First-principles data

* Mg3Te2S [Cc, No. 9]: vdW-DF-cx computed direct band gap 2.365 eV
* K2Na2CeS4 [C2/m, No. 12]: r2SCAN+rVV10 hull distance 54 meV atom⁻¹, E_coh 3.91 eV/atom, density 2.51 g/cm3